Simulation summary

Q: What does r2SCAN with independent particles and HSE06's gap, at 589 nm give for Hg2TaNbO6 (mercury tantalum niobium oxide) [P1]?
A: The birefringence at 589 nm, if that lies below the direct gap is 0.428 and the refractive index at 589 nm, if that lies below the direct gap is 2.16.